Mn4Sb3 (C2/m) / r2SCAN / Drude plasma frequency 2.39 eV / root-mean-square Fermi velocity 3.39 ×10⁵ m/s / λ × ρ0 31.9 ×10⁻¹⁶ Ω m² / ħω_p,min 1.93 eV / plasma frequency along the direction where it is highest 2.86 eV / ρλ product along the best axis 24.0 ×10⁻¹⁶ Ω m²
Sc6Co7Al16 (Fm-3m) / r2SCAN / Drude plasma frequency 2.18 eV / root-mean-square Fermi velocity 2.76 ×10⁵ m/s / λ × ρ0 29.4 ×10⁻¹⁶ Ω m²
CrFeRh6 (P4/mmm) / r2SCAN / Drude plasma frequency 5.43 eV / root-mean-square Fermi velocity 4.39 ×10⁵ m/s / λ × ρ0 8.01 ×10⁻¹⁶ Ω m² / ħω_p,min 5.05 eV / plasma frequency along the direction where it is highest 5.61 eV / ρλ product along the best axis 7.82 ×10⁻¹⁶ Ω m²
Sr2Au3In4Ga (P-4m2) / r2SCAN / Drude plasma frequency 5.16 eV / root-mean-square Fermi velocity 7.87 ×10⁵ m/s / λ × ρ0 15.1 ×10⁻¹⁶ Ω m² / ħω_p,min 3.90 eV / plasma frequency along the direction where it is highest 5.68 eV / ρλ product along the best axis 12.2 ×10⁻¹⁶ Ω m²